When interstitial Ti in baddeleyite-type TiO2 [P21/c] (in the growth that favours it most) is calculated with r²SCAN with HSE06 band edges (remark: further charges may be stable), the formation energy (charge +4, Fermi level at VBM) is -7.05 eV and the formation energy (charge +3, Fermi level at VBM) is -4.96 eV.
We ran r²SCAN+rVV10 with HSE06 band edges on the point defect Cu$_{i}$ in příbramite (copper antimony diselenide) (in the growth regime where the defect forms most readily) (remark: further charges may be stable) and found that its formation energy (charge +1, Fermi level at VBM) is 0.19 eV and its formation energy (charge -1, Fermi level at VBM) is 2.42 eV.
We ran r²SCAN with HSE06 band edges on Mo on As's site in BiAsO4 [P21/c] (in the growth that favours it most) and found that its formation energy (charge +1, Fermi level at VBM) is -2.56 eV, its formation energy (charge -1, Fermi level at VBM) is 3.87 eV, its formation energy (charge -2, Fermi level at VBM) is 7.71 eV and its formation energy (charge -3, Fermi level at VBM) is 11.63 eV.
We ran r²SCAN+rVV10 with HSE06 band edges on the point defect N$_{Te}$ in ordered Cd$_{0.5}$Zn$_{0.5}$Te [R3m, rhombohedral] (3a site (0, 0, 0.62), most favorable growth conditions for the defect) and found that its formation energy (charge 0, Fermi level at VBM) is 2.80 eV and its formation energy (charge -1, Fermi level at VBM) is 2.86 eV.
We ran r²SCAN with HSE06 band edges on the point defect v$_{Bi}$ in Bi$_{25}$GaO$_{39}$ (bismuth gallium oxide) [P1, triclinic] (1a site (0.25, 0.07, 0.58), most favorable growth conditions for the defect) (remark: further charges may be stable) and found that its formation energy (charge +3, Fermi level at VBM) is -0.12 eV, its formation energy (charge +2, Fermi level at VBM) is 0.05 eV, its formation energy (charge +1, Fermi level at VBM) is 1.44 eV, its formation energy (charge 0, Fermi level at VBM) is 2.58 eV, its formation energy (charge -1, Fermi level at VBM) is 4.32 eV and its formation energy (charge -2, Fermi level at VBM) is 5.51 eV.
When the point defect La$_{Sr}$ in Sr$_5$Ge$_2$N$_6$ [C2/c, monoclinic] (8f position, fractional coordinates 0.16, 0.41, 0.72, with the compound's decomposition products as reservoirs) is calculated with r²SCAN with HSE06 band edges, the formation energy (charge +1, Fermi level at VBM) is -1.27 eV and the formation energy (charge 0, Fermi level at VBM) is 1.23 eV.
When the point defect N$_{O}$ in SrVO$_2$(SeO$_3$)F [Pbca, orthorhombic] (8c site (0.23, 0.04, 0.06), most favorable growth conditions for this defect) is calculated with r²SCAN with HSE06 band edges (remark: further charges may be stable), the formation energy (charge +3, Fermi level at VBM) is 0.30 eV, the formation energy (charge +2, Fermi level at VBM) is 1.26 eV, the formation energy (charge +1, Fermi level at VBM) is 2.22 eV, the formation energy (charge 0, Fermi level at VBM) is 4.20 eV and the formation energy (charge -1, Fermi level at VBM) is 6.37 eV.
When the point defect v$_{Na}$ in sodium ditellurite [C2/c, monoclinic] (Wyckoff site 8f, x = 0.17, y = 0.01, z = 0.71, optimal growth conditions for forming this defect) is calculated with r²SCAN with HSE06 band edges (remark: further charges may be stable), the formation energy (charge +1, Fermi level at VBM) is 2.26 eV, the formation energy (charge 0, Fermi level at VBM) is 1.61 eV and the formation energy (charge -1, Fermi level at VBM) is 2.45 eV.
When F on O's site in ScIn(BO3)2 [R-3] (in the growth that favours it most) is calculated with r²SCAN with HSE06 band edges (remark: further charges may be stable), the formation energy (charge +1, Fermi level at VBM) is -2.29 eV.
We ran r²SCAN+rVV10 with HSE06 band edges on S on Cl's site in antifluorite K2PtCl6 [Fm-3m] (in equilibrium with the phases into which the crystal would decompose) and found that its formation energy (charge +3, Fermi level at VBM) is 1.73 eV, its formation energy (charge +1, Fermi level at VBM) is 1.07 eV, its formation energy (charge 0, Fermi level at VBM) is 2.24 eV and its formation energy (charge -1, Fermi level at VBM) is 4.97 eV.
We ran r²SCAN+rVV10 with HSE06 band edges on the point defect H$_{i}$ in InGeSe [R-3m, rhombohedral] (in the growth regime where the defect forms most readily) and found that its formation energy (charge +1, Fermi level at VBM) is 1.35 eV and its formation energy (charge -1, Fermi level at VBM) is 2.22 eV.
We ran r²SCAN with HSE06 band edges on the point defect F$_{O}$ in zircon-type scandium orthoarsenate [I4$_1$/amd, tetragonal] (in the growth regime where the defect forms most readily) and found that its formation energy (charge +1, Fermi level at VBM) is -1.82 eV, its formation energy (charge 0, Fermi level at VBM) is 2.07 eV and its formation energy (charge -1, Fermi level at VBM) is 5.40 eV.
When La on Sr's site in SrWON2 [P1] (site 1a at 0.74 0.77 0.75, in equilibrium with the phases into which the crystal would decompose) is calculated with r²SCAN with HSE06 band edges, the formation energy (charge +1, Fermi level at VBM) is -1.34 eV and the formation energy (charge 0, Fermi level at VBM) is 0.06 eV.
We ran r²SCAN+rVV10 with HSE06 band edges on the point defect H$_{i}$ in alpha-platinic oxide [P6$_3$mc, hexagonal] (atomic chemical potentials pinned by the products of host decomposition) and found that its formation energy (charge +1, Fermi level at VBM) is -0.50 eV, its formation energy (charge 0, Fermi level at VBM) is 1.58 eV and its formation energy (charge -1, Fermi level at VBM) is 4.24 eV.
We ran r²SCAN with HSE06 band edges on samarium on the silver site in Ag10Si4O13 [P-1] (2i site at (0.21, 0.17, 0.56), in equilibrium with the host's decomposition products) (remark: further charges may be stable) and found that its formation energy (charge +2, Fermi level at VBM) is -0.35 eV, its formation energy (charge +1, Fermi level at VBM) is 1.07 eV and its formation energy (charge 0, Fermi level at VBM) is 2.65 eV.
We ran r²SCAN with HSE06 band edges on the point defect Ga$_{Mg}$ in MgGa$_4$O$_7$ (magnesium gallium oxide) [C2/c, monoclinic] (in the growth regime where the defect forms most readily) (remark: further charges may be stable) and found that its formation energy (charge +1, Fermi level at VBM) is -3.44 eV and its formation energy (charge 0, Fermi level at VBM) is 1.03 eV.
We ran r²SCAN with HSE06 band edges on the point defect Ca$_{Pt}$ in Ca$_2$Pt$_3$O$_8$ (calcium platinum oxide) [R-3m, rhombohedral] (atomic chemical potentials pinned by the products of host decomposition) (remark: further charges may be stable) and found that its formation energy (charge -1, Fermi level at VBM) is 3.00 eV and its formation energy (charge -2, Fermi level at VBM) is 4.51 eV.
We ran r²SCAN with HSE06 band edges on Al vacancy in ZnAl2S4 [Fd-3m] (in the growth that favours it most) (remark: further charges may be stable) and found that its formation energy (charge -3, Fermi level at VBM) is 8.10 eV.
When the point defect P$_{O}$ in IGZO [R3m, rhombohedral] (3a site (0, 0, 0.1), most favorable growth conditions for the defect) is calculated with r²SCAN with HSE06 band edges (remark: further charges may be stable), the formation energy (charge -1, Fermi level at VBM) is 7.68 eV.
When the point defect As$_{Si}$ in Ti$_2$Pt$_2$SnSi (titanium platinum tin silicide) [Pm, monoclinic] (1b site (0.62, 0.5, 0.37), under growth conditions most favorable to the defect) is calculated with r²SCAN with HSE06 band edges (remark: further charges may be stable), the formation energy (charge +1, Fermi level at VBM) is -0.69 eV and the formation energy (charge 0, Fermi level at VBM) is 0.73 eV.
When the point defect N$_{S}$ in LaAg$_3$P$_2$S$_8$ [C2/c, monoclinic] (Wyckoff site 8f, x = 0.14, y = 0.25, z = 0.31, optimal growth conditions for forming this defect) is calculated with r²SCAN with HSE06 band edges, the formation energy (charge +1, Fermi level at VBM) is 2.98 eV, the formation energy (charge 0, Fermi level at VBM) is 2.46 eV and the formation energy (charge -1, Fermi level at VBM) is 3.18 eV.
We ran r²SCAN with HSE06 band edges on S on Ga's site in chalcopyrite AgGaS2 [I-42d] (in the growth that favours it most) and found that its formation energy (charge +1, Fermi level at VBM) is 1.86 eV, its formation energy (charge 0, Fermi level at VBM) is 2.24 eV and its formation energy (charge -1, Fermi level at VBM) is 3.35 eV.
When Ni on Zn's site in ZnSb2O4 [P42/mbc] (in the growth that favours it most) is calculated with r²SCAN with HSE06 band edges, the formation energy (charge -1, Fermi level at VBM) is 4.13 eV and the formation energy (charge -2, Fermi level at VBM) is 7.64 eV.
When the point defect Si$_{Al}$ in Ag$_2$GaAlO$_4$ (silver gallium aluminum oxide) [P-3m1, trigonal] (atomic chemical potentials pinned by the products of host decomposition) is calculated with r²SCAN with HSE06 band edges (remark: further charges may be stable), the formation energy (charge 0, Fermi level at VBM) is 2.47 eV.